cubic sodium tungsten bronze (NaWO3)
functional: r²SCAN+rVV10
net magnetic moment: 0.00 μB/formula unit

MnFePtNi (Pmmm, orthorhombic)
functional: PBEsol
remark: another spin order may be lower
net magnetic moment: 7.22 μB/formula unit

Mg2ZnTe3 (Imm2)
functional: r²SCAN+rVV10
net magnetic moment: 0.00 μB/formula unit

FeBSe3 (Pmm2)
functional: r²SCAN+rVV10
net magnetic moment: 0.00 μB/formula unit

zinc-blende CoO
functional: r²SCAN+U
net magnetic moment: 0.00 μB/formula unit

Ra3Lu4O9 (R-3, rhombohedral)
functional: r²SCAN+rVV10
net magnetic moment: 0.00 μB/formula unit

FePtPdNi (Pmmm, orthorhombic)
functional: r²SCAN
net magnetic moment: 5.06 μB/formula unit

Ta8Si3B12 (P-62m, hexagonal)
functional: r²SCAN
net magnetic moment: 0.00 μB/formula unit

Co5Pt4 (I4/mmm)
functional: r²SCAN
net magnetic moment: 11.56 μB/formula unit

Li2SrSiTe4 (I-42m, tetragonal)
functional: r²SCAN+rVV10
net magnetic moment: 0.00 μB/formula unit

Li4ScF7 (P-1, triclinic)
functional: r²SCAN
net magnetic moment: 0.00 μB/formula unit

Ba2(O2)F2 (C2/m, monoclinic)
functional: r²SCAN
net magnetic moment: 0.00 μB/formula unit

Hf4Pd (I4/mmm)
functional: PBEsol
net magnetic moment: 0.00 μB/formula unit

NaPbMnH6 (F-43m, cubic)
functional: BEEF-vdW
remark: another spin order may be lower
net magnetic moment: 2.00 μB/formula unit

Mg2Pt2Sn (P3m1, trigonal)
functional: PBE
net magnetic moment: 0.00 μB/formula unit

Ba2AuP (Cmcm, orthorhombic)
functional: r²SCAN
net magnetic moment: 0.00 μB/formula unit